DFT results

We ran DFT (r2SCAN) on W₆Mo₂Cr (#69) and found that its electric field gradient (EFG) V_zz at chromium nuclei is 0.85 ×10²¹ V/m², its EFG asymmetry (Cr) is 0.60, its magnitude of the Cr quadrupole coupling constant is 3.09 MHz and its highest pure quadrupole resonance frequency of chromium is 1.63 MHz.

We ran r2SCAN+rVV10 on CdGa₂Cl₈ (#12) and found that its mean on-site force constant Φ_ii of Cd is 90 N/m, its mean on-site force constant Φ_ii of Ga is 236 N/m and its mean on-site force constant Φ_ii of Cl is 93 N/m.

When interstitial Hf in Hf₂ON₂ (#1) is calculated with r2SCAN with HSE06 band edges (remark: further charges may be stable), the emission linewidth at 300 K for hole capture by the +3 charge state is 0.48 eV.

When Nd2O2S (P-3m1) is calculated with hybrid DFT (HSE06) (remark: 4f levels left out), the theoretical E_g (direct) is 4.48 eV.

We ran hybrid DFT (HSE06) on TbHoCl6 (C2) (remark: 4f levels left out) and found that its theoretical electronic band gap is 5.95 eV.

When the (101̄4) face of RbYbS₂ (#166) (S-terminated, with RbYb beneath) is calculated with r2SCAN+rVV10, the specific surface energy is 0.50 J/m2.

When Tb₄RhIn (#216) is calculated with DFT (r2SCAN), the real part of the relative permittivity at 633 nm is 4.3 and the imaginary relative permittivity (2nk) at 633 nm is 15.

We ran r2SCAN+rVV10 shifted to the HSE06 gap on FrRb₂TaTe₄ (#121) and found that its static refractive index n(0) is 2.29, its optical dielectric constant is 5.25, its refractive index at a wavelength of 589 nm is 2.74, its long-wavelength birefringence is 0.019, its Δn(589 nm) is 0.096 and its threshold energy for direct absorption of 1 per micrometer is 2.07 eV.